DFT results

HSE06 with spin–orbit coupling predicts that CB electrons in Zn2Ni3O8 (C2/m) has a Seebeck coefficient at 600 K and a carrier concentration of 1e+18 cm⁻³ of -740 uV/K, a Seebeck coefficient at 600 K and a carrier concentration of 1e+19 cm⁻³ of -542 uV/K, a Seebeck coefficient at 600 K and a carrier concentration of 1e+20 cm⁻³ of -347 uV/K and a Seebeck coefficient at 600 K and a carrier concentration of 1e+21 cm⁻³ of -171 uV/K. HSE06 with spin–orbit coupling predicts that CB electrons in YCuPb (P6_3mc) has a Seebeck coefficient at 600 K and a carrier concentration of 1e+18 cm⁻³ of -27 uV/K, a Seebeck coefficient at 600 K and a carrier concentration of 1e+19 cm⁻³ of -27 uV/K, a Seebeck coefficient at 600 K and a carrier concentration of 1e+20 cm⁻³ of -27 uV/K and a Seebeck coefficient at 600 K and a carrier concentration of 1e+21 cm⁻³ of -27 uV/K.